DFT results

formula & space group & method & remark & result \\
\hline
NiAgCuIn & No. 47 & DFT-PBEsol & - & unit-cell volume (4 atoms) 58.02 Å³; volume per atom 14.50 Å³ \\
InGa2AlP3N & Cm & MACE-MPA-0 (machine-learned potential) & - & unit-cell volume 308.2 Å³; number of atoms in the cell 16 \\
GaAl₃N₂P₂ & No. 6 & DFT-PBEsol & - & unit-cell volume 118.9 Å³; number of formula units Z 1; volume per atom 14.87 Å³ \\
HfNb₂TaC₄ & No. 160 & DFT-PBEsol & - & unit-cell volume (hexagonal axes) 270.3 Å³; number of atoms in the cell 24; volume per atom 11.26 Å³ \\
ScNbSi2 & Pmc21 & PET-OMat-S (machine-learned potential) & - & unit-cell volume 131.6 Å³; number of formula units Z 2 \\
Na2SrPbCl6 & R3 & MACE-MPA-0 (machine-learned potential) & - & unit-cell volume (hexagonal axes) 898.1 Å³; number of atoms in the cell 30 \\
Pb₂FeMoO₆ & No. 123 & DFT-r2SCAN & doubtful & unit-cell volume 126.1 Å³; number of formula units Z 1 \\
NaN₃ (sodium azide) & No. 166 & DFT (LDA) & - & unit-cell volume (hexagonal axes, Z = 3) 158.5 Å³ \\
KNaCuAs & No. 40 & DFT-r2SCAN & - & unit-cell volume (Z = 4) 392.6 Å³ \\
YScSb & P4/nmm & BEEF-vdW & - & unit-cell volume (6 atoms) 154.3 Å³ \\
BeZnGe₂Sb₄ & No. 121 & HSEsol & - & unit-cell volume (16 atoms) 417.0 Å³ \\
AuCuHgSnTe₄ & No. 82 & DFT-r2SCAN & - & unit-cell volume (16 atoms) 507.2 Å³ \\